DFT results

[r2SCAN] Ta2Ru3Al (space group P4/mmm): net magnetic moment μ = 0.06 μ_B/atom